Computed values

## tetragonal GdCo2Ge2 (I4/mmm)
r²SCAN, with independent particles results
k (film, λ = 365 nm): 2.21
real part of the film's complex refractive index at 365 nm: 2.49

## Hf2NiAl3 (R-3m)
r²SCAN, with independent particles results
k (film, λ = 365 nm): 2.46
real part of the film's complex refractive index at 365 nm: 2.55

## orthorhombic ZrAu (Cmcm)
r²SCAN, with independent particles results
k (film, λ = 365 nm): 2.16
real part of the film's complex refractive index at 365 nm: 2.44

## NdPd2Ag3 (Imm2)
r²SCAN, with independent particles results
k (film, λ = 365 nm): 2.25
real part of the film's complex refractive index at 365 nm: 1.82

## tetragonal PdInSn2 (P4/mmm)
r²SCAN+rVV10, with independent particles results
k (film, λ = 365 nm): 3.64
real part of the film's complex refractive index at 365 nm: 1.51